With SevenNet-l3i5 (machine-learned potential), we obtain for V4CrMo4 (C2/m) a formation energy from the elements of -0.09 eV per atom. With r2SCAN, we obtain for CaRuO₄F (C2/m, monoclinic) a Weiss temperature of -23 K. With r2SCAN+rVV10, we obtain for the palladium gold telluride PdAuTe₄ (P2/m, monoclinic) (remark: metallic, and in good metals electrons carry most of the heat) a bulk modulus divided by modulus of rigidity of 1.42, a longitudinal elastic wave velocity (v_l) of 2.99 km/s, a transverse speed of sound of 1.80 km/s, an average acoustic velocity of 1.99 km/s, a T_Debye of 200 K and a minimum lattice thermal conductivity κ_min of 0.42 W/m·K. With r2SCAN, we obtain for intermetallic BaMg₃In₃ (Pmmn, orthorhombic) an interband ε_2 at 0.5 eV of 47, an interband ε_2 at 0.75 eV of 25, an interband ε_2 at 1 eV of 22, an interband ε_2 at 1.25 eV of 30, an interband ε_2 at 1.5 eV of 39 and an interband ε_2 at 2 eV of 33. Calculations on C₃₀H₂₂Cl₄CuN₈O₄ (P1̄, triclinic) with r2SCAN+rVV10 yield a Weiss temperature of -0.37 K. With r2SCAN, we obtain for the (111) surface of Ca4Nd2Sn2CO (P4/mmm) a surface energy σ of 1.07 J/m^2. Calculations on a (201̄) slab of potassium titanium sulfide K₂TiS₃ (C2/c, monoclinic) with r2SCAN yield a surface energy σ of 0.23 J/m^2. Calculations on the gadolinium uranium oxide Gd₃UO₇ (P1̄, triclinic) with r2SCAN+U yield a net spin moment of 0.73 μB per atom.